DFT results

## MgZnC (P4/nmm, tetragonal), (1+1) SL
mBJ results
onset of strong absorption (10 per μm): 2.987 eV
reflectance at 589 nm: 26.59 %
refractive index at 589 nm: 3.120
extinction coefficient at 589 nm: 0.161
refractive index at 193 nm: 2.368
extinction coefficient at 193 nm: 2.043

## V5Pt (Cmmm, orthorhombic)
MACE-MPA-0 (machine-learned potential) results
formation energy: -0.3 eV/atom

## BiCu8Ga7O16 (C2/m)
r2SCANh results
calculated band gap: 2.4 eV

## Sn2GeF6 (P-1, triclinic)
r2SCAN shifted to the HSE06 gap results
refractive index at long wavelengths: 1.78
electronic permittivity: 3.17
refractive index at 589 nm: 1.83
birefringence at long wavelengths: 0.024
birefringence at 589 nm: 0.030
Abbe number: 21

## TaSi2 on Si(111), with segregated S
r2SCAN results
interface energy: 1.47 J/m²

## Ta8BP3 (P422, tetragonal)
PBEsol results
formation energy: -0.7 eV/atom

## HfNbSi2 (P2_1/c, monoclinic), spin-restricted
r2SCAN results
density: 8.30 g/cm³
cohesive energy: 6.15 eV/atom
states at Fermi level: 0.386 per eV per atom

## SnTeS4 (P-3m1, trigonal)
HSE06 results
calculated band gap: 1.1 eV

## Fm-3m Ag(111) on Pnma GdGaO3(100)
r2SCAN+rVV10 results
remark: this method failed a lab check: work of separation
work of separation: 0.967 J/m²

## Tl3Cu3Ta2S8 (C2, monoclinic), Tl vacancy, Wyckoff site 2a, (x, y, z) = (0, 0, 0), atomic chemical potentials minimizing the defect formation energy
r2SCAN+rVV10 with HSE06 band edges results
formation energy with Fermi level at valence band top (charge 0): 1.39 eV
formation energy with Fermi level at valence band top (charge -1): 1.45 eV

## RbSr2SbO5 (Immm), 121Sb Mössbauer spectrum
r2SCAN results
isomer shift against InSb (Sb): 7.71 mm/s
quadrupole coupling (Sb): -7.25 mm/s
field gradient Vzz (Sb): 16.5 ×10²¹ V/m²
field gradient's asymmetry (Sb): 0.36

## BaPdInGa (R3m)
r2SCAN results
volume: 27 Å³/atom

## RbAgPuTe2S (P2_1/m, monoclinic)
r2SCAN+rVV10 results
states at Fermi level with spin-orbit coupling: 0.59 per eV per atom

## film of K2PtCl6 (100) [Fm-3m] on Zr3GeO8 (001) [I-42m]
r2SCAN+rVV10 results
work of separation: 0.256 J/m²
shortest distance across: 2.82 Å
interface dipole: -1.12 eV

## CaScPd6 (P4/mmm, tetragonal)
r2SCAN results
absorption of a small sphere in water (400 to 700 nm): 13 μm²/μm³
absorption of a small sphere in water (700 to 1350 nm): 6.1 μm²/μm³

## MnIn5Br8 (R3m)
r2SCAN+U+rVV10 results
nearest neighbours (Mn–Br): 2.50 Å
nearest neighbours (In–Br): 2.71 Å